First-principles data

DFT-LDA gives B2 TiOs (Pm-3m) a ΔEf of -0.7 eV atom⁻¹.